compound & space group & functional & self-trapped hole (STH) binding energy [eV] & ε$_{STH}$ − ε$_{VBM}$ [eV] \\
\hline
Ca$_3$Al$_3$Ge$_2$TaO$_{14}$ & P321 & r2SCAN & 1.08 & 2.63 \\
K$_4$CuCl$_5$ & C2/m & r2SCAN & 1.16 & 1.98 \\